Calculated properties

## orthorhombic Ca₃Ag₂ [Immm, orthorhombic]
DFT-r2SCAN results
unit cell volume (Z = 2): 291.8 Å³

## W2C [P-31m]
DFT-PBEsol results
unit cell volume: 110.9 Å³
number of atoms in the cell: 9

## monoclinic La₆Se₅S [C2/m, monoclinic]
r2SCAN+rVV10 results
unit cell volume (Z = 2): 662.9 Å³

## rock-salt BaS
vdW-DF-cx results
unit cell volume: 255.2 Å³
number of atoms in the cell: 8
volume per atom: 31.90 Å³

## AgTaS3 [Cmcm]
DFT-r2SCAN results
unit cell volume (20 atoms): 372.4 Å³

## rhombohedral Na₂Hg₂CaBi₂ [R3̄m, rhombohedral]
r2SCAN+SOC results
unit cell volume (hexagonal axes, Z = 3): 629.8 Å³
volume per atom: 29.99 Å³

## Cu4Bi2O [P-1]
r2SCAN+rVV10 results
unit cell volume (Z = 11): 1352 Å³

## Pd4Mo [R-3m]
optB86b-vdW results
unit cell volume (hexagonal axes, 15 atoms): 225.3 Å³

## monoclinic PuMoN₃ [P2₁/m, monoclinic]
DFT-r2SCAN results
unit cell volume (10 atoms): 151.7 Å³
volume per atom: 15.17 Å³

## tetragonal Pt₅AlGe [P4/mmm, tetragonal]
DFT-PBEsol results
unit cell volume (7 atoms): 107.5 Å³

## rhombohedral Pb₂CGe [R3m, rhombohedral]
PET-OMat-S (machine-learned potential) results
unit cell volume (hexagonal axes, 12 atoms): 313.5 Å³
volume per atom: 26.12 Å³

## monoclinic ZrCl₄ [P2/c, monoclinic]
optB88-vdW results
unit cell volume (Z = 2): 258.2 Å³

## N [P63/mmc]
PET-OMat-S+D3(BJ) (machine-learned potential) results
unit cell volume (4 atoms): 87.23 Å³

## tetragonal GaSc₂N₃ [I4/mmm, tetragonal]
DFT-r2SCAN results
unit cell volume (Z = 2): 130.8 Å³

## tetragonal AgPbSeF [P4/nmm, tetragonal]
MACE-MPA-0 (machine-learned potential) results
unit cell volume: 168.6 Å³
number of atoms in the cell: 8

## monoclinic C₁₂H₆Se₆ [C2/c, monoclinic]
r2SCAN+D4 results
unit cell volume (Z = 4): 1466 Å³